DFT results

trigonal Cs₃KZn₂F₉ (P-3m1) was studied in HSE06, where its calculated E_gap equals 0.00 eV.

orthorhombic Na₂PtS₂ (Cmc2₁) was studied in LDA, where its calculated E_gap equals 1.06 eV.

CrFeCoGa (F-43m) was studied in TASK, where its calculated E_gap equals 0.00 eV.

monoclinic Ge₂TeSe₆ (C2/m) ((010) plane strained biaxially by +1.6%) was studied in HSE06, where its calculated E_gap equals 0.00 eV.

orthorhombic SbVO₄ (Cmc2₁) (at the lattice parameters of SbNbO₄) was studied in HSE06, where its calculated E_gap equals 3.26 eV.

Within HSE06, monoclinic MgGa₂Br₈ (C2/m) is found to have a calculated E_gap of 4.24 eV.

Within HSE06, monoclinic HfSnSeTe₃ (Pm) is found to have a calculated E_gap of 0.00 eV.

BaGd2Se3 (C2/m) (-0.8% biaxial strain in the (100) plane) was studied in PBEsol, where its calculated E_gap equals 0.00 eV.

ScCuSe2 (Pnma) was studied in TPSSh, where its calculated E_gap equals 1.55 eV.

monoclinic Na₃Nd₂TmTe₆ (C2/m) was studied in r2SCAN+rVV10 (remark: 4f levels left out), where its calculated E_gap equals 1.40 eV.

Within HSE06, monoclinic Sr₃WN₄ (C2/c) is found to have a calculated E_gap of 3.05 eV.

tetragonal Ba₂ScO₃Cl (P4/nmm) was studied in HSE06, where its calculated E_gap equals 4.95 eV.

Experiment gives GeSe2 (amorphous) an optical gap of 2.2 eV (optical absorption). orthorhombic GeSe₂ (Pbcn) was studied in HSE06, where its calculated E_gap equals 0.00 eV.

Within HSE06, orthorhombic ZnPb₄SeTe₄ (Imm2) is found to have a calculated E_gap of 0.76 eV.

monoclinic ordered AgBr₀.₅Cl₁.₅ (Pm) was studied in HSE06+D3(BJ), where its calculated E_gap equals 0.00 eV.

Within r2SCAN, monoclinic Cs₂Pd(N₃)₄ (P2₁/c) is found to have a calculated E_gap of 1.91 eV.

Within r2SCAN+D3(BJ), trigonal IrSF (P3m1) (external pressure of 4 GPa) is found to have a calculated E_gap of 1.26 eV.

Within HSE06, a random solid solution of YFe₀.₂₅Ti₀.₇₅O₃ (Pnma) is found to have a calculated E_gap of 1.77 eV.

A random solid solution of TiSe₀.₅₁₄S₁.₄₈₆ (P-3m1) was studied in HSE06, where its calculated E_gap equals 0.47 eV.

trigonal La₂Pd₃PtIn₂ (P3m1) was studied in r2SCAN, where its calculated E_gap equals 0.00 eV.

Within r2SCAN, Y8Ru3Pt2 (Cmmm) is found to have a calculated E_gap of 0.00 eV.

orthorhombic CH₂ClI (Pna2₁) was studied in HSE06, where its calculated E_gap equals 4.70 eV.

Within PBEsol, the (1 1 0) surface plane of tetragonal Zr₅RuFe₄ (P4/mmm) (slab thickness = 6.7 Å) is found to have a calculated E_gap of 0.00 eV.

tetragonal MgZn₂BeTe₄ (I-42m) was studied in HSE06, where its calculated E_gap equals 2.75 eV.